Calculated properties

At the r2SCAN level, LuPdCuCd (space group F-43m) shows an energy above hull (E_hull) of 82 meV/atom, a crystal binding energy relative to isolated atoms of 3.81 eV/atom, an electronic density of states at the Fermi level N(E_F) of 0.47 per eV per atom, a Sommerfeld constant without mass enhancement of 4.48 mJ/(mol K²) and a mass density of 10.64 g cm⁻³.

According to r2SCAN, SrIr2B2 (space group Fddd) has an energy above hull (E_hull) of 0.0 meV/atom, a crystal binding energy relative to isolated atoms of 6.41 eV/atom, an electronic density of states at the Fermi level N(E_F) of 0.17 per eV per atom, a Sommerfeld constant without mass enhancement of 1.95 mJ/(mol K²), a mass density of 10.72 g cm⁻³ and a formation energy with SOC of -0.709 eV/atom.

At the r2SCAN level, ordered SrCu2As1.5P0.5 (space group P-4m2) shows an energy above hull (E_hull) of 18 meV/atom, a crystal binding energy relative to isolated atoms of 3.72 eV/atom, an electronic density of states at the Fermi level N(E_F) of 0.35 per eV per atom, a Sommerfeld constant without mass enhancement of 4.05 mJ/(mol K²) and a mass density of 6.26 g cm⁻³.

At the r2SCAN level, Sc3ZrSn2 (space group P-4m2) shows an energy above hull (E_hull) of 28 meV/atom, a crystal binding energy relative to isolated atoms of 4.68 eV/atom, an electronic density of states at the Fermi level N(E_F) of 0.27 per eV per atom, a Sommerfeld constant without mass enhancement of 3.78 mJ/(mol K²), a mass density of 5.39 g cm⁻³ and a formation energy with SOC of -0.633 eV/atom.

At the r2SCAN level, Ni6Si2B (space group P-62m) shows an energy above hull (E_hull) of 0.0 meV/atom, a crystal binding energy relative to isolated atoms of 5.29 eV/atom, an electronic density of states at the Fermi level N(E_F) of 0.41 per eV per atom, a Sommerfeld constant without mass enhancement of 8.73 mJ/(mol K²) and a mass density of 7.73 g cm⁻³.

According to r2SCAN, BaIn2GaGe (space group Imm2) has an energy above hull (E_hull) of 84 meV/atom, a crystal binding energy relative to isolated atoms of 3.13 eV/atom, an electronic density of states at the Fermi level N(E_F) of 0.22 per eV per atom, a Sommerfeld constant without mass enhancement of 2.65 mJ/(mol K²) and a mass density of 6.30 g cm⁻³.

At the r2SCAN level, VNiAl (space group Cmcm) shows an energy above hull (E_hull) of 29 meV/atom, a crystal binding energy relative to isolated atoms of 4.75 eV/atom, an electronic density of states at the Fermi level N(E_F) of 0.85 per eV per atom, a Sommerfeld constant without mass enhancement of 6.03 mJ/(mol K²) and a mass density of 6.07 g cm⁻³.

According to r²SCAN+rVV10, vanadium ditelluride (VTe2) (space group P-6m2) has an energy above hull (E_hull) of 138 meV/atom, a crystal binding energy relative to isolated atoms of 3.72 eV/atom, an electronic density of states at the Fermi level N(E_F) of 0.19 per eV per atom, a Sommerfeld constant without mass enhancement of 1.35 mJ/(mol K²), a mass density of 6.52 g cm⁻³ and a formation energy with SOC of -0.404 eV/atom.

At the r2SCAN level, MnPd8Al2 (space group Immm) shows an energy above hull (E_hull) of 36 meV/atom, a crystal binding energy relative to isolated atoms of 4.49 eV/atom, an electronic density of states at the Fermi level N(E_F) of 0.33 per eV per atom, a Sommerfeld constant without mass enhancement of 8.7 mJ/(mol K²) and a mass density of 9.69 g cm⁻³.

At the r2SCAN level, Sr4PdPt (space group I41/amd) shows an energy above hull (E_hull) of 28 meV/atom, a crystal binding energy relative to isolated atoms of 3.39 eV/atom, an electronic density of states at the Fermi level N(E_F) of 0.14 per eV per atom, a Sommerfeld constant without mass enhancement of 1.98 mJ/(mol K²), a mass density of 5.34 g cm⁻³ and a formation energy with SOC of -0.547 eV/atom.

At the r2SCAN level, ordered Sr0.5Ca0.5La (space group P4mm) shows an energy above hull (E_hull) of 50 meV/atom, a crystal binding energy relative to isolated atoms of 2.89 eV/atom, an electronic density of states at the Fermi level N(E_F) of 1.11 per eV per atom, a Sommerfeld constant without mass enhancement of 5.22 mJ/(mol K²) and a mass density of 3.88 g cm⁻³.

According to r2SCAN, SrMg2ZnIn (space group I4mm) has an energy above hull (E_hull) of 34 meV/atom, a crystal binding energy relative to isolated atoms of 2.09 eV/atom, an electronic density of states at the Fermi level N(E_F) of 0.62 per eV per atom, a Sommerfeld constant without mass enhancement of 7.35 mJ/(mol K²) and a mass density of 4.03 g cm⁻³.